Calculated properties

G₀W₀@r²SCAN predicts that CaO3 (calcium oxide) [Aea2] has a theoretical G0W0 band gap of 6.03 eV. G₀W₀@r²SCAN predicts that barite-type barium selenate (atoms: as cut) has a theoretical G0W0 band gap of 7.50 eV.